| crystal | space group | method | result |
|---|---|---|---|
| intermetallic Zr6TaRh5 | Immm | r2SCAN | maximum ρλ over the transport axes 17.2 ×10⁻¹⁶ Ω m² |
| RuB | I41md | r2SCAN | maximum ρλ over the transport axes 10.2 ×10⁻¹⁶ Ω m² |
| intermetallic La2Sn3Bi3 | Pmmm | r2SCAN+rVV10 | maximum ρλ over the transport axes 12.1 ×10⁻¹⁶ Ω m² |
| Mn2TiS4 | Imma | r2SCAN | maximum ρλ over the transport axes 186 ×10⁻¹⁶ Ω m²; degree of transport spin polarisation 95 % |
| thorium ruthenium silicide (ThRuSi3) | I4mm | r2SCAN | maximum ρλ over the transport axes 22.1 ×10⁻¹⁶ Ω m² |
| intermetallic LaAu9Zn3 | C2/m | r2SCAN | maximum ρλ over the transport axes 17.0 ×10⁻¹⁶ Ω m² |
| intermetallic Ca2YAg3 | Cmmm | r2SCAN | maximum ρλ over the transport axes 18.9 ×10⁻¹⁶ Ω m² |
| YIrAs | I41md | r2SCAN | maximum ρλ over the transport axes 42.9 ×10⁻¹⁶ Ω m² |